NbIn2Br4Cl2 [C2/m, no. 12] by r²SCAN+rVV10 -> magnetization M 0.0 Bohr magnetons per atom
Bi2SnCa2 [P6_3/mmc, no. 194] by r²SCAN+rVV10 -> resistivity × MFP, worst axis 65.1 ×10⁻¹⁶ Ω m²